Simulation summary

r²SCAN+rVV10 run on C18H20CoN4O6 in P-1 finished: magnetisation = 0.080 T
r2SCAN meta-GGA run on Fr3Ca2H7 in I4/mmm, #139 finished: distance to the next valence band = 0.02 eV
r²SCAN with HSE06 band edges run on Sr2ZnTiS5 in Cmc2_1, #36, missing S atom, Wyck. 4a, frac. coords. 0 0.28 0.04 (remark: further charges may be stable; By its imaginary polar vibration the perfect crystal would distort at 0 K, and these numbers are for the undistorted form) finished: unpaired electrons (charge +2) = 0.00, unpaired electrons (charge +1) = 1
r2SCAN meta-GGA run on MgIrO4 in P2_1/c, #14 finished: sizes of spin moments (with spin-orbit coupling, Ir) = 0.66 μB